At the r2SCAN+rVV10 level, tetragonal SrMnSb2 (space group #129) shows a magnitude of C_Q(Mn) of 9.20 MHz and a Mn NQR frequency ν_NQR (highest line) of 2.76 MHz.
According to r2SCAN with HSE06 band edges, the Bi self-interstitial (Bi_i) in monoclinic Bi4Ti3O12 (in the growth that favours it most) (remark: From another starting structure this defect rearranged the whole cell, so a lower form exists, its energies are upper limits, and its levels may be wrong) has an E_form at the VBM (q = +4) of -3.79 eV, an E_form at the VBM (q = +3) of -2.63 eV, an E_form at the VBM (q = +1) of 3.06 eV and an E_form at the VBM (q = 0) of 6.81 eV.
According to r2SCAN+DMFT at 600 K, KSrNbVO6 (space group I4122) (double counting: following, bands: r2scan, kelvin: 600) has a minimum of the magnetic-ion character at the VBM and at the CBM (DMFT, 0 if gapless or if the gap is set by a wide band) of 0.00 %.
At the r²SCAN level, monoclinic Pd2AuGa4 (space group #12) shows a CIELAB lightness L* of 82, an a* of 2, a CIE b* of 1 and a chroma in the CIE L*a*b* colour space of 3.
According to r2SCAN+rVV10, Im-3m Fe(110)/Fm-3m Al(111) has a work of separation W_sep of 3.70 J/m^2, a shortest distance across the interface of 2.39 Å and a contact potential across the interface of 0.918 eV.
At the r2SCAN+rVV10 level, Pm-3m HoRh(110)/Pnma TiSi(210) shows a work of separation W_sep of 2.67 J/m^2, a shortest distance across the interface of 2.35 Å and a contact potential across the interface of -0.670 eV.
At the phonons at Γ and the response to a field (r2SCAN+rVV10) level, cubic NaLi2Bi (space group #225) (temperature: 300, bands: hse06, carriers: electrons, doping: 19) shows a low-frequency dielectric constant used as input to AMSET of 17.1 and an effective polar optical phonon energy of 24 meV.
According to r2SCAN + SOC, orthorhombic TaFe4B2 (space group #65) has an orbital moment μ_L of Ta for spins parallel to the a axis of -0.006 μ_B.
According to r²SCAN, Ba2GaF8 (space group P-1) has a principal component of the electric field gradient at the barium site of -6.06 ×10²¹ V/m², an asymmetry parameter η of the Ba EFG tensor of 0.64, a magnitude of C_Q(Ba) of 34.6 MHz, a Ba NQR frequency ν_NQR (highest line) of 18.4 MHz, a principal component of the electric field gradient at the gallium site of 4.18 ×10²¹ V/m² and an asymmetry parameter η of the Ga EFG tensor of 0.45.
According to HSE06, cubic ZrRuZnIn (space group #216) has a calculated energy gap of 0.00 eV.
According to r2SCAN+rVV10, rhombohedral YBr (space group #166) has a V/N of 30.3 Å3/atom.
At the r²SCAN level, monoclinic Ca4Au5Sn3 (space group #8) shows a mean atoms-in-molecules (AIM) basin volume for Ca of 14.2 Å^3, a mean atoms-in-molecules (AIM) basin volume for Au of 29.1 Å^3 and a mean atoms-in-molecules (AIM) basin volume for Sn of 27.4 Å^3.
According to r2SCAN+rVV10, R-3m Y2C(10-14)/Pnma CaTiO3(001) has a shortest distance across the interface of 2.14 Å and an interfacial dipole energy of -0.75 eV.
At the r2SCAN+rVV10 level, Pnma Co2Si(101)/P21/m HfSe3(001) shows a shortest distance across the interface of 2.17 Å and an interfacial dipole energy of 0.193 eV.
At the r²SCAN level, rhombohedral Mg4MnTa3N8 (space group #166) shows a spectral position of the reflectivity minimum of 730 nm and a reflectivity at the dip of 10 %.
At the r2SCAN+rVV10 with HSE06 band edges level, a P-3m1 HfS2(0001)/R-3m Ba3As2O8(0001) stack shows a valence band lineup (film measured from the substrate) of -0.79 eV and a conduction band lineup (film measured from the substrate) of -5.21 eV.
At the GGA-PBEsol level, orthorhombic Nb3Mo3AgAl (space group #25) (remark: doubtful) shows an electron-phonon coupling strength λ of 1.171 and a 300 K electron mean free path of 1.241 nm.
At the DD-RSH-CAM level, the neutral O self-interstitial (O_i) in monoclinic Na2ZnO2 (space group #14) (40-atom cell) shows a calculated widest DOS gap near the Fermi level E_F of 5.151 eV and a calculated energy gap between occupied and unoccupied states of 5.151 eV.
At the r2SCAN+U+rVV10 shifted to the HSE06 gap level, monoclinic NaPbMnCl6 (space group #5) shows a calculated optical absorption onset relative to E_g of 0.14 eV, a direct optical absorption onset E_onset at 10 μm⁻¹ of 1.66 eV, a direct contribution to the absorption coefficient at 589 nm of 14 per μm and a limiting efficiency of a 0.5-micrometre-thick solar cell based on the direct absorption spectrum of 28.1 %.
At the r²SCAN level, triclinic Ba2Mg7H18 (space group #2) shows a principal component of the electric field gradient at the barium site of 2.08 ×10²¹ V/m², an asymmetry parameter η of the Ba EFG tensor of 0.28, a magnitude of C_Q(Ba) of 11.9 MHz and a Ba NQR frequency ν_NQR (highest line) of 6.01 MHz.
According to r2SCAN+rVV10, monoclinic Na3ThI7 (space group #8) has an energy above the ground-state hull of 67 meV atom⁻¹, a cohesion energy of 3.18 eV per atom, a crystallographic density D_x of 4.24 g/cm^3 and an E_form (SOC) of -1.359 eV per atom.
At the HSE06 level, cubic Ca3HgF8 (space group #221) shows a calculated energy gap of 5.34 eV.
At the r2SCAN+rVV10 level, monoclinic Hf6VMoSi4 (space group #12) (remark: doubtful: it includes the strain energy of another functional's geometry) shows a Hf3MoSi2–Hf3VSi2 mixing energy (Cmmm endmembers as reference) of 2.793 meV atom⁻¹.
According to r²SCAN, rhombohedral MnPtBr6 (space group #148) (remark: not the ground state) has a total magnetic moment per atom of 0.62 μ_B/atom.